[r²SCAN] BrCLa2 (R-3m, rhombohedral): spin polarisation of the current, negative for the minority spin = 0.0 %, lowest plasma frequency of any direction = 1.13 eV, highest plasma frequency of any direction = 3.89 eV, resistivity times mean free path = 23.2 10⁻¹⁶ Ω m², resistivity times mean free path, along the best axis = 16.2 10⁻¹⁶ Ω m², resistivity times mean free path, along the worst axis = 167.5 10⁻¹⁶ Ω m²
[r²SCAN+rVV10] AsCNb2 MAX phase (P63/mmc, hexagonal): spin polarisation of the current, negative for the minority spin = 0.0 %, root-mean-square Fermi velocity = 6.74 10⁵ m/s, lowest plasma frequency of any direction = 4.85 eV, resistivity times mean free path = 12.7 10⁻¹⁶ Ω m², resistivity times mean free path, along the best axis = 10.7 10⁻¹⁶ Ω m², resistivity times mean free path, along the worst axis = 14.0 10⁻¹⁶ Ω m²
[r²SCAN] LaNaO6W2 (Fm-3m, cubic): spin polarisation of the current, negative for the minority spin = 0.0 %, lowest plasma frequency of any direction = 5.07 eV, highest plasma frequency of any direction = 5.07 eV, resistivity times mean free path = 12.0 10⁻¹⁶ Ω m², resistivity times mean free path, along the best axis = 12.0 10⁻¹⁶ Ω m², resistivity times mean free path, along the worst axis = 12.0 10⁻¹⁶ Ω m²
[r²SCAN] As2CuMn (P-3m1, trigonal): spin polarisation of the current, negative for the minority spin = 0.0 %, lowest plasma frequency of any direction = 4.13 eV, highest plasma frequency of any direction = 5.10 eV, resistivity times mean free path = 14.2 10⁻¹⁶ Ω m², resistivity times mean free path, along the best axis = 12.6 10⁻¹⁶ Ω m², resistivity times mean free path, along the worst axis = 19.0 10⁻¹⁶ Ω m²
[r²SCAN+rVV10] Au4Te3Tl3 (P-1, triclinic): spin polarisation of the current, negative for the minority spin = 0.0 %
[r²SCAN] Ag3Hg2Y3 (P-62m, hexagonal): spin polarisation of the current, negative for the minority spin = 0.0 %
[r²SCAN+rVV10] NiAlSi2 (R-3m): spin polarisation of the current, negative for the minority spin = 0.0 %, root-mean-square Fermi velocity = 6.91 10⁵ m/s, lowest plasma frequency of any direction = 0.13 eV, resistivity times mean free path = 21.0 10⁻¹⁶ Ω m², resistivity times mean free path, along the best axis = 14.0 10⁻¹⁶ Ω m², highest plasma frequency of any direction = 5.04 eV
[GGA-PBEsol] NPdZr2 (Cmcm, orthorhombic): spin polarisation of the current, negative for the minority spin = 0.0 %, ratio of the highest to the lowest plasma frequency = 1.36
[r²SCAN] B4TaTi (P6/mmm, hexagonal): spin polarisation of the current, negative for the minority spin = 0.0 %, lowest plasma frequency of any direction = 7.10 eV, highest plasma frequency of any direction = 7.16 eV, resistivity times mean free path = 8.6 10⁻¹⁶ Ω m², resistivity times mean free path, along the best axis = 8.5 10⁻¹⁶ Ω m², resistivity times mean free path, along the worst axis = 8.6 10⁻¹⁶ Ω m²
[r²SCAN] Ge3Ta5 (I4/mcm, tetragonal): spin polarisation of the current, negative for the minority spin = 0.0 %, lowest plasma frequency of any direction = 3.85 eV, highest plasma frequency of any direction = 4.08 eV, resistivity times mean free path = 16.7 10⁻¹⁶ Ω m², resistivity times mean free path, along the best axis = 16.2 10⁻¹⁶ Ω m², resistivity times mean free path, along the worst axis = 17.8 10⁻¹⁶ Ω m²
[r²SCAN+rVV10] Nd2SbTe3 (P42/nmc, tetragonal): spin polarisation of the current, negative for the minority spin = 0.0 %, root-mean-square Fermi velocity = 13.86 10⁵ m/s, lowest plasma frequency of any direction = 0.48 eV, resistivity times mean free path = 30.3 10⁻¹⁶ Ω m², resistivity times mean free path, along the best axis = 20.3 10⁻¹⁶ Ω m², highest plasma frequency of any direction = 5.84 eV
[r²SCAN] LuSc3Sn3 (R3c, rhombohedral): spin polarisation of the current, negative for the minority spin = 0.0 %, lowest plasma frequency of any direction = 0.72 eV, highest plasma frequency of any direction = 0.72 eV, resistivity times mean free path = 229.8 10⁻¹⁶ Ω m², resistivity times mean free path, along the best axis = 229.3 10⁻¹⁶ Ω m², resistivity times mean free path, along the worst axis = 230.7 10⁻¹⁶ Ω m²
[r²SCAN+rVV10] V2AlC MAX phase (P63/mmc): spin polarisation of the current, negative for the minority spin = 0.0 %, root-mean-square Fermi velocity = 3.50 10⁵ m/s, lowest plasma frequency of any direction = 2.17 eV, resistivity times mean free path = 11.6 10⁻¹⁶ Ω m², resistivity times mean free path, along the best axis = 8.8 10⁻¹⁶ Ω m², resistivity times mean free path, along the worst axis = 33.5 10⁻¹⁶ Ω m²
[r²SCAN+rVV10] Ba3NSn (Pnma, orthorhombic): spin polarisation of the current, negative for the minority spin = 0.0 %, root-mean-square Fermi velocity = 4.95 10⁵ m/s, lowest plasma frequency of any direction = 0.35 eV, resistivity times mean free path = 69.2 10⁻¹⁶ Ω m², resistivity times mean free path, along the best axis = 25.1 10⁻¹⁶ Ω m², resistivity times mean free path, along the worst axis = 861.4 10⁻¹⁶ Ω m²
[r²SCAN+rVV10] NbO4Sr2 (I4/mmm, tetragonal): spin polarisation of the current, negative for the minority spin = 0.0 %, root-mean-square Fermi velocity = 4.79 10⁵ m/s, lowest plasma frequency of any direction = 0.28 eV, resistivity times mean free path = 28.4 10⁻¹⁶ Ω m², resistivity times mean free path, along the best axis = 19.0 10⁻¹⁶ Ω m², highest plasma frequency of any direction = 3.65 eV
[r²SCAN] BaMgGa (Pnma): spin polarisation of the current, negative for the minority spin = 3 %, lowest plasma frequency of any direction = 2.33 eV, highest plasma frequency of any direction = 2.82 eV, resistivity times mean free path = 24.5 10⁻¹⁶ Ω m², resistivity times mean free path, along the best axis = 20.9 10⁻¹⁶ Ω m², resistivity times mean free path, along the worst axis = 32.7 10⁻¹⁶ Ω m²
[r²SCAN+rVV10] Ta2Te6Ti (P-31m, trigonal): spin polarisation of the current, negative for the minority spin = 0.0 %, root-mean-square Fermi velocity = 4.74 10⁵ m/s, lowest plasma frequency of any direction = 2.11 eV, resistivity times mean free path = 17.8 10⁻¹⁶ Ω m², resistivity times mean free path, along the best axis = 13.8 10⁻¹⁶ Ω m², resistivity times mean free path, along the worst axis = 43.4 10⁻¹⁶ Ω m²
[r²SCAN+rVV10] PdPt2Tl3 (Cmmm): spin polarisation of the current, negative for the minority spin = 0.0 %, root-mean-square Fermi velocity = 8.58 10⁵ m/s, lowest plasma frequency of any direction = 3.01 eV, resistivity times mean free path = 15.7 10⁻¹⁶ Ω m², resistivity times mean free path, along the best axis = 6.9 10⁻¹⁶ Ω m², resistivity times mean free path, along the worst axis = 45.4 10⁻¹⁶ Ω m²
[r²SCAN] LaRuSi (P4/nmm, tetragonal): spin polarisation of the current, negative for the minority spin = 0.0 %, lowest plasma frequency of any direction = 3.37 eV, highest plasma frequency of any direction = 3.92 eV, resistivity times mean free path = 15.5 10⁻¹⁶ Ω m², resistivity times mean free path, along the best axis = 12.5 10⁻¹⁶ Ω m², resistivity times mean free path, along the worst axis = 17.6 10⁻¹⁶ Ω m²
[r²SCAN+rVV10] Ag2Li4PbSi (R-3m, rhombohedral): spin polarisation of the current, negative for the minority spin = 0.0 %, root-mean-square Fermi velocity = 9.31 10⁵ m/s, lowest plasma frequency of any direction = 2.34 eV, resistivity times mean free path = 23.3 10⁻¹⁶ Ω m², resistivity times mean free path, along the best axis = 17.2 10⁻¹⁶ Ω m², resistivity times mean free path, along the worst axis = 81.6 10⁻¹⁶ Ω m²
[r²SCAN+rVV10] BaHf2S4 (P2/m): spin polarisation of the current, negative for the minority spin = 0.0 %, root-mean-square Fermi velocity = 5.80 10⁵ m/s, lowest plasma frequency of any direction = 1.47 eV, resistivity times mean free path = 22.6 10⁻¹⁶ Ω m², resistivity times mean free path, along the best axis = 14.8 10⁻¹⁶ Ω m², resistivity times mean free path, along the worst axis = 133.8 10⁻¹⁶ Ω m²
[r²SCAN+rVV10] Zr3Te2 (I4/mmm): spin polarisation of the current, negative for the minority spin = 0.0 %, root-mean-square Fermi velocity = 4.81 10⁵ m/s, lowest plasma frequency of any direction = 1.17 eV, resistivity times mean free path = 27.5 10⁻¹⁶ Ω m², resistivity times mean free path, along the best axis = 19.4 10⁻¹⁶ Ω m², resistivity times mean free path, along the worst axis = 172.4 10⁻¹⁶ Ω m²
[r²SCAN+rVV10] As3Cs4Ni6Sb3 (P-6m2, hexagonal): spin polarisation of the current, negative for the minority spin = 0.0 %, root-mean-square Fermi velocity = 3.31 10⁵ m/s, lowest plasma frequency of any direction = 0.63 eV, resistivity times mean free path = 31.2 10⁻¹⁶ Ω m², resistivity times mean free path, along the best axis = 11.1 10⁻¹⁶ Ω m², resistivity times mean free path, along the worst axis = 325.7 10⁻¹⁶ Ω m²
[r²SCAN] S2Sn2Ta (R-3m, rhombohedral): spin polarisation of the current, negative for the minority spin = 0.0 %, lowest plasma frequency of any direction = 2.98 eV, highest plasma frequency of any direction = 6.15 eV, resistivity times mean free path = 16.0 10⁻¹⁶ Ω m², resistivity times mean free path, along the best axis = 12.3 10⁻¹⁶ Ω m², resistivity times mean free path, along the worst axis = 40.4 10⁻¹⁶ Ω m²
[GGA-PBE] GaLa3 (P63/mmc, hexagonal): spin polarisation of the current, negative for the minority spin = 0.0 %
[r²SCAN] In2PdY (Cmcm, orthorhombic): spin polarisation of the current, negative for the minority spin = 0.0 %
[r²SCAN] Ag2Ba3Ge2Te (R-3m, rhombohedral): spin polarisation of the current, negative for the minority spin = 0.0 %, lowest plasma frequency of any direction = 0.44 eV, highest plasma frequency of any direction = 3.42 eV, resistivity times mean free path = 30.6 10⁻¹⁶ Ω m², resistivity times mean free path, along the best axis = 20.8 10⁻¹⁶ Ω m², resistivity times mean free path, along the worst axis = 519.2 10⁻¹⁶ Ω m²
[r²SCAN] Ca2LaPd2 (R-3, rhombohedral): spin polarisation of the current, negative for the minority spin = 0.0 %, lowest plasma frequency of any direction = 1.85 eV, highest plasma frequency of any direction = 2.03 eV, resistivity times mean free path = 34.8 10⁻¹⁶ Ω m², resistivity times mean free path, along the best axis = 32.7 10⁻¹⁶ Ω m², resistivity times mean free path, along the worst axis = 36.0 10⁻¹⁶ Ω m²
[r²SCAN+rVV10] Ca7Zn4Ga4 (P-43m): spin polarisation of the current, negative for the minority spin = 0.0 %, root-mean-square Fermi velocity = 2.10 10⁵ m/s, lowest plasma frequency of any direction = 0.90 eV, resistivity times mean free path = 134.7 10⁻¹⁶ Ω m², resistivity times mean free path, along the best axis = 134.7 10⁻¹⁶ Ω m², resistivity times mean free path, along the worst axis = 134.7 10⁻¹⁶ Ω m²